First-principles data

Crystal & Space group & Theory & Result \\
\hline
MgMnCl4 & #13 & r²SCAN+U+rVV10 & magnetic moment 0.00 μB per formula unit \\
Ta3B2C2 & #166 & r²SCAN & net moment m per formula unit 0.00 Bohr magnetons \\
Y3BiO7 & #63 & r²SCAN & magnetic moment 0.00 μB per formula unit \\
Mn2Ni & #71 & r²SCAN+rVV10 & magnetic moment 0.00 μB/formula unit \\